{"formula": "Na2ZrS3", "sg": "C2/m, No. 12", "xc": "HSE", "calculated direct gap Eg^dir [eV]": 2.85}
{"formula": "Li3CuBr3Cl", "sg": "P3m1, No. 156", "xc": "HSE", "calculated direct gap Eg^dir [eV]": 3.44}
{"formula": "sodium orthotitanate (Na4TiO4)", "sg": "P-1, No. 2", "xc": "GGA-PBE", "calculated direct gap Eg^dir [eV]": 2.27}
{"formula": "TiP2S6", "sg": "R3, No. 146", "xc": "HSE", "calculated direct gap Eg^dir [eV]": 2.21}
{"formula": "GeBrF", "sg": "Pnma, No. 62", "xc": "r²SCAN", "calculated direct gap Eg^dir [eV]": 2.74}
{"formula": "Lu4Cd3O9", "sg": "C2/m", "xc": "HSE", "calculated direct gap Eg^dir [eV]": 3.69}
{"formula": "BeTh2O5", "sg": "Cm, No. 8", "xc": "HSE", "calculated direct gap Eg^dir [eV]": 5.47, "density ρ [g/cc]": 8.73, "E_hull (compound itself excluded from the hull) [meV per atom]": 228}
{"formula": "α-beryllium dichloride", "sg": "Ibam, No. 72", "xc": "r2SCAN+rVV10", "calculated direct gap Eg^dir [eV]": 7.21}